First-principles data

1. Cu4NiSi2S7 (P1), calculated at 300 K: r²SCAN 3rd-order/2nd-order force ratio in percent for thermal displacements with classical statistics 20, Γ_4ph as a percentage of Γ_total for heat-carrying phonons 13
2. Ge0.37Se0.63 glass: r2SCAN+rVV10 (remark: a learned potential made the glass) density (d) 4.328 g cm⁻³, Young's modulus (Y) 19.196 GPa, mean coordination 2.710, avg. bond length 2.393 Å, ΔE_form -0.192 eV/atom
3. Cu6TaNbSe8 (F-43m): r²SCAN (remark: signs depend on the cell's orientation) piezoelectric charge coefficient d14 5.6 pC/N
4. Si0.5B0.31Ti0.19O1.85 glass: r2SCAN+rVV10 (remark: a learned potential made the glass) constant-volume specific heat (harmonic approximation, 500 K) 0.980 J/g·K, constant-volume specific heat (harmonic approximation, 600 K) 1.05 J/g·K
5. BaMg2Sb2 (P-3m1), Al_Mg center, defect formation energy minimized over growth conditions: r2SCAN+rVV10 with HSE06 band edges formation energy ΔEf with the Fermi level at the center of the bandgap 0.17 eV
6. CF2OS (P21/c), ε_biax = -0.75% in the (010) plane: r2SCANh calculated lowest direct band-gap energy E_dir 4.674 eV
7. RePCl9 (P-1): r2SCAN+rVV10 rhenium 5d occupation number per atom 5.0, VBM-referenced center of mass of the occupied Re 5d partial DOS -3.05 eV, phosphorus 3p occupation number per atom 1.6, VBM-referenced center of mass of the occupied P 3p partial DOS -8.08 eV, chlorine 3p occupation number per atom 5.2, VBM-referenced center of mass of the occupied Cl 3p partial DOS -3.78 eV
8. Ca0.375Sr0.625SnO3 (Pnma), random substitutional alloy: HSE06 calculated energy gap including spin-orbit interaction 3.75 eV, calculated minimum direct band gap 3.93 eV, calculated Eg bowing factor 0.13 eV